Calculated properties

We ran HSE06 on monoclinic Cu2In2Te3S in C2 and found that its mean distance from S to its 4 nearest neighbours is 2.426 Å and its mean distance from Te to its 4 nearest neighbours is 2.709 Å.